DFT results

[r2SCAN meta-GGA] Na2CaSiSe4 [I-42m, #121]: unit cell volume = 385.0 Å³, number of formula units Z = 2
[r2SCAN meta-GGA] Ca3Cd2In [Cmmm, #65]: unit cell volume (Z = 2) = 335.4 Å³, volume per atom = 27.95 Å³
[r2SCAN+rVV10] (H3O)2(N2O5)(NO3)2 [P-1, #2]: volume of the conventional unit cell (Z = 2) = 490.4 Å³
[r2SCAN+rVV10] calcite-type cadmium carbonate: unit-cell volume (hexagonal axes) = 339.9 Å³, number of atoms in the cell = 30, volume per atom = 11.33 Å³
[r2SCAN meta-GGA] BaAu2Zn2 [I4/mmm]: unit cell volume = 228.6 Å³, number of formula units Z = 2, volume per atom = 22.86 Å³
[r2SCAN meta-GGA] LiLaAlGe2 [P3m1, #156]: cell volume = 113.9 Å³, number of atoms in the cell = 5, volume per atom = 22.79 Å³
[DFT-LDA] ordered MgS0.25Se0.25Te0.5 [Pm, #6]: conventional cell volume = 225.8 Å³, number of atoms in the cell = 8, volume per atom = 28.23 Å³
[DFT (PBEsol)] ZrVSn [I4/mmm, #139]: volume of the conventional unit cell = 228.7 Å³, number of formula units Z = 4, volume per atom = 19.06 Å³